Compound	Symmetry	Functional	Result
Lu₃AlN	Pm3̄m	DFT (PBEsol)	unit-cell volume 96.26 Å³; number of formula units Z 1
W₂CSi	R3̄m	DFT (r2SCAN)	unit-cell volume (hexagonal axes) 151.2 Å³; number of atoms in the cell 12
Nb₁₅C₈As	Cm	DFT (r2SCAN)	unit-cell volume (48 atoms) 683.0 Å³; volume per atom 14.23 Å³
NaGaTe₂	R3̄m	DFT (LDA)	unit-cell volume (hexagonal axes, Z = 3) 311.3 Å³; volume per atom 25.94 Å³
MgZnO₂	F4̄3m	MACE-MPA-0 (machine-learned potential)	unit-cell volume 787.1 Å³; number of formula units Z 16; volume per atom 12.30 Å³
CsGeBr₃ (caesium germanium bromide)	Pnma	DFT (r2SCAN)	unit-cell volume (Z = 4) 694.1 Å³
BaPbF6	R-3m	PET-MAD-S 1.6 (machine-learned potential)	unit-cell volume (hexagonal axes) 382.6 Å³; number of formula units Z 3
Mo (molybdenum)	-	DFT (PBE)	unit-cell volume (2 atoms) 31.57 Å³
Cs₂SrF₄	Cmcm	DFT (PBEsol)	unit-cell volume (28 atoms) 653.5 Å³; volume per atom 23.34 Å³
CsK3Sn2Cl8	P1	r2SCAN+rVV10	unit-cell volume 420.4 Å³; number of atoms in the cell 14
Ca₂RhGeO₆	P2₁/c	DFT (r2SCAN)	unit-cell volume 217.6 Å³; number of formula units Z 2; volume per atom 10.88 Å³
TlAg2AsSe4	I222	r2SCAN+rVV10	unit-cell volume (16 atoms) 412.8 Å³; volume per atom 25.80 Å³
Pb5Ge3O11	P3	B3LYP	unit-cell volume 1057 Å³; number of atoms in the cell 57; volume per atom 18.54 Å³
Ni5Pt6Sb	Immm	DFT (r2SCAN)	unit-cell volume (24 atoms) 333.6 Å³; volume per atom 13.90 Å³
CsRbYInO₄	P2/m	SevenNet-0 (machine-learned potential)	unit-cell volume 141.3 Å³; number of atoms in the cell 8; volume per atom 17.66 Å³
RhPd₂Pt₂	R3̄m	DFT (r2SCAN)	unit-cell volume (hexagonal axes) 224.2 Å³; number of atoms in the cell 15